Calculated properties

Compound & Space group & Theory & Remark & Result \\
\hline
CuFeSe$_2$ & #111 & r2SCAN meta-GGA & in its own antiferromagnetic order & net magnetisation 0.00 μB per formula unit \\
CaSc7Hf16N16 & Fmmm & r2SCAN meta-GGA & - & net magnetisation 0.00 μB per formula unit \\
BaNi$_2$Al$_2$O$_7$ & #2 & PBE+U & - & total magnetic moment 0.00 μB per formula unit \\
LiCNi$_3$ & #221 & AM05 & - & total magnetic moment per formula unit 0.00 μB \\
EuScZn$_4$ & #47 & DFT-LDA & another spin order may be lower & magnetic moment per formula unit 6.90 μB \\
Mg$_2$Co$_2$Ga & #127 & r2SCAN meta-GGA & - & magnetic moment 0.00 μB per formula unit \\
Mn$_2$IrNi$_3$Ga$_2$ & #115 & BEEF-vdW & - & magnetic moment 8.29 μB/formula unit \\
VAu$_6$Ni & #123 & WC & - & magnetic moment 0.00 μB per formula unit \\
Ag3TiTe4 & P-43m & r2SCAN meta-GGA & - & net magnetisation 0.00 μB per formula unit \\
Li$_2$SnF$_4$ & #12 & r2SCAN meta-GGA & - & magnetic moment per formula unit 0.00 μB \\
Pd$_3$CuAs$_8$ & #148 & r2SCAN+rVV10 & - & magnetic moment 0.00 μB/formula unit \\
Sr$_3$SbBO$_3$ & #194 & r2SCAN meta-GGA & - & magnetic moment per formula unit 0.00 μB \\
PbFeC$_2$O$_6$ & #166 & LDA+U & another spin order may be lower & magnetic moment 4.0 μB per formula unit \\
Ruddlesden–Popper Sr$_3$V$_2$O$_7$ & - & WC & other calculations of this phase find no net moment & total magnetic moment 1.18 μB per formula unit \\
KNaPuSe$_3$ & #11 & r2SCAN+rVV10 & - & total spin moment per formula unit 4.00 μB \\
Cs$_2$VMo$_3$O$_{12}$ & #5 & r2SCAN meta-GGA & another spin order may be lower & magnetic moment 1.01 μB per formula unit \\
Na$_{14}$(Se$_3$)(PO$_4$)$_4$ & #1 & r2SCAN meta-GGA & - & net magnetic moment 0.00 μB/formula unit \\
Mn$_4$VS$_5$ & #87 & r2SCAN+rVV10 & - & magnetic moment 0.00 μB/formula unit \\
HfPdSi & #62 & r2SCAN meta-GGA & - & net magnetic moment 0.00 μB/formula unit \\
Pu4As3P & Pm-3m & GGA-PBEsol & another spin order may be lower & magnetic moment per formula unit 19.91 μB \\
MnRh$_3$ & #221 & r2SCAN+rVV10 & - & total magnetic moment 0.00 μB/formula unit \\
CsKFe$_2$O$_4$ & #20 & r2SCAN meta-GGA & - & total magnetic moment per formula unit 0.00 μB \\
Y4Sb3Te5 & Pmm2 & r2SCAN+rVV10 & - & net moment per formula unit 0.00 μB \\
Ti$_2$Ag & #65 & vdW-DF-cx & another spin order may be lower & total magnetic moment 0.52 μB/formula unit \\
SrAu$_2$Ge$_2$ & #139 & DFT-LDA & - & net magnetisation 0.00 μB per formula unit \\
CsTa3S6 & P-62m & r2SCAN+rVV10 & - & magnetic moment 0.34 μB/formula unit \\
ErCuGe & #186 & r2SCAN meta-GGA & 4f moments left out & magnetic moment 0.00 μB/formula unit \\
Sr$_5$NpN$_5$ & #5 & r2SCAN meta-GGA & - & magnetic moment per formula unit 0.00 μB \\
Mn3Fe2Ge3 & P63/mcm & r2SCAN meta-GGA & - & total magnetic moment 13.66 μB/formula unit \\
SrSeS2 & P-421m & r2SCAN+rVV10 & - & total magnetic moment 0.00 μB/formula unit \\
CsCl-type TaW & - & revTPSS & - & net moment m per formula unit 0.00 μB \\
Zr$_5$Pt$_2$In$_4$ & #55 & r2SCAN meta-GGA & - & magnetic moment 0.00 μB per formula unit \\